First-principles data

We ran AM05 on Al5CoY in P4/mmm and found that its cell volume (7 atoms) is 117.8 Å³.